Computed values

| crystal | symmetry | case | functional | remark | result |
|---|---|---|---|---|---|
| F2OTe | #4 | n-type carriers | r²SCAN + spin-orbit coupling | - | Seebeck coefficient at 600 K (doping 1e+18 per cm³) -681 μV/K; Seebeck coefficient at 600 K (doping 1e+19 per cm³) -483 μV/K; Seebeck coefficient at 600 K (doping 1e+20 per cm³) -287 μV/K; Seebeck coefficient at 600 K (doping 1e+21 per cm³) -116 μV/K |
| rock-salt NaCl | #225 | hole carriers | r²SCAN + spin-orbit coupling | - | Seebeck coefficient at 600 K (doping 1e+18 per cm³) 823 μV/K; Seebeck coefficient at 600 K (doping 1e+19 per cm³) 625 μV/K; Seebeck coefficient at 600 K (doping 1e+20 per cm³) 428 μV/K; Seebeck coefficient at 600 K (doping 1e+21 per cm³) 244 μV/K |
| paraelectric tin hexathiohypodiphosphate | - | hole carriers | r²SCAN + spin-orbit coupling | - | Seebeck coefficient at 600 K (doping 1e+18 per cm³) 681 μV/K; Seebeck coefficient at 600 K (doping 1e+19 per cm³) 483 μV/K; Seebeck coefficient at 600 K (doping 1e+20 per cm³) 287 μV/K; Seebeck coefficient at 600 K (doping 1e+21 per cm³) 110 μV/K |
| O25Ta9V | #82 | n-type carriers | r²SCAN + spin-orbit coupling | - | Seebeck coefficient at 600 K (doping 1e+18 per cm³) -655 μV/K; Seebeck coefficient at 600 K (doping 1e+19 per cm³) -457 μV/K; Seebeck coefficient at 600 K (doping 1e+20 per cm³) -256 μV/K; Seebeck coefficient at 600 K (doping 1e+21 per cm³) -58 μV/K |
| Mg2Nb2O7 | #2 | hole carriers | HSE06 + spin-orbit coupling | - | Seebeck coefficient at 600 K (doping 1e+18 per cm³) 770 μV/K; Seebeck coefficient at 600 K (doping 1e+19 per cm³) 572 μV/K; Seebeck coefficient at 600 K (doping 1e+20 per cm³) 374 μV/K; Seebeck coefficient at 600 K (doping 1e+21 per cm³) 185 μV/K |
| Cu2S2SeSn | #36 | n-type carriers | r²SCAN + spin-orbit coupling | The undoped crystal's own electrons and holes change the coefficient by 10 μV/K or more up to 10¹⁸ per cm³ at 300 K, up to 10¹⁹ at 600 K and up to 10²⁰ at 900 K, and the second set's often at heavier doping and lower temperature too. Those values hang on the gap, and on giving electrons and holes the same relaxation time. r2SCAN usually makes a gap too narrow. HSE06 gives these bands a gap of 0.60 eV | Seebeck coefficient at 600 K (doping 1e+18 per cm³) -61 μV/K; Seebeck coefficient at 600 K (doping 1e+19 per cm³) -88 μV/K; Seebeck coefficient at 600 K (doping 1e+20 per cm³) -124 μV/K |
| galena (lead monosulfide) | #225 | n-type carriers | r²SCAN + spin-orbit coupling | The undoped crystal's own electrons and holes change the coefficient by 10 μV/K or more up to 10¹⁸ per cm³ at 300 K, up to 10¹⁹ at 600 K and up to 10¹⁹ at 900 K, and the second set's often at heavier doping and lower temperature too. Those values hang on the gap, and on giving electrons and holes the same relaxation time. r2SCAN usually makes a gap too narrow. HSE06 gives these bands a gap of 0.29 eV | Seebeck coefficient at 600 K (doping 1e+18 per cm³) -53 μV/K; Seebeck coefficient at 600 K (doping 1e+19 per cm³) -199 μV/K; Seebeck coefficient at 600 K (doping 1e+20 per cm³) -108 μV/K |
| BaY2ZnO5 | Pnma | holes | r²SCAN + spin-orbit coupling | - | Seebeck coefficient at 600 K (doping 1e+18 per cm³) 670 μV/K; Seebeck coefficient at 600 K (doping 1e+19 per cm³) 472 μV/K; Seebeck coefficient at 600 K (doping 1e+20 per cm³) 277 μV/K; Seebeck coefficient at 600 K (doping 1e+21 per cm³) 98 μV/K |
| lucabindiite (As4ClKO6) | - | hole carriers | r²SCAN + spin-orbit coupling | - | Seebeck coefficient at 600 K (doping 1e+18 per cm³) 762 μV/K; Seebeck coefficient at 600 K (doping 1e+19 per cm³) 564 μV/K; Seebeck coefficient at 600 K (doping 1e+20 per cm³) 365 μV/K; Seebeck coefficient at 600 K (doping 1e+21 per cm³) 169 μV/K |
| HfZrTiNi2Pd2As4 | Pm | holes | r²SCAN + spin-orbit coupling | The undoped crystal's own electrons and holes change the coefficient by 10 μV/K or more up to 10²⁰ per cm³ at 300 K, up to 10²¹ at 600 K and up to 10²¹ at 900 K, and the second set's often at heavier doping and lower temperature too. Those values, of which some even have their sign reversed, hang on the overlap, and on giving electrons and holes the same relaxation time. r2SCAN can close a real gap. HSE06 gives these bands no gap | Seebeck coefficient at 600 K (doping 1e+18 per cm³) -3 μV/K; Seebeck coefficient at 600 K (doping 1e+19 per cm³) -2 μV/K; Seebeck coefficient at 600 K (doping 1e+20 per cm³) 7 μV/K; Seebeck coefficient at 600 K (doping 1e+21 per cm³) 47 μV/K |
| Mg(HSeO3)2 (magnesium hydrogen selenite) | #14 | n-type carriers | r²SCAN + spin-orbit coupling | - | Seebeck coefficient at 600 K (doping 1e+18 per cm³) -681 μV/K; Seebeck coefficient at 600 K (doping 1e+19 per cm³) -483 μV/K; Seebeck coefficient at 600 K (doping 1e+20 per cm³) -289 μV/K; Seebeck coefficient at 600 K (doping 1e+21 per cm³) -121 μV/K |
| Bi2MgTe4 | #166 | n-type carriers | HSE06 + spin-orbit coupling | - | Seebeck coefficient at 600 K (doping 1e+18 per cm³) -154 μV/K; Seebeck coefficient at 600 K (doping 1e+19 per cm³) -173 μV/K; Seebeck coefficient at 600 K (doping 1e+20 per cm³) -89 μV/K |